Computed values

According to PBEsol, Ba5YO6 (space group C2/m) has a unit cell volume of 460.7 Å³ and a number of atoms in the cell of 24.
According to SevenNet-0 (machine-learned potential), Ag2MnGaSe4 (space group Fmm2) has a volume of the conventional unit cell (Z = 4) of 825.0 Å³.
According to r2SCAN, SiSSe (space group Cc) has a conventional cell volume of 293.6 Å³ and a number of atoms in the cell of 12.
According to PBEsol, spinel Mn2TiO4 (space group Fd-3m) (remark: not the ground state) has a unit-cell volume (Z = 8) of 630.9 Å³.
According to PBE+D3(BJ), ZrSnS4 (space group P2/m) has a unit cell volume of 132.9 Å³ and a number of formula units Z of 1.
According to r2SCAN+rVV10, Cu3HfTe3I (space group R3m) has a cell volume V (hexagonal axes) of 647.8 Å³ and a number of atoms in the cell of 24.
At the r2SCAN+D3(BJ) level, C6H10INO2 (space group P-1) shows a unit cell volume of 398.1 Å³ and a number of atoms in the cell of 40.
According to r2SCAN+rVV10, ZrCrAs (space group Pnma) has a unit cell volume of 200.1 Å³ and a number of atoms in the cell of 12.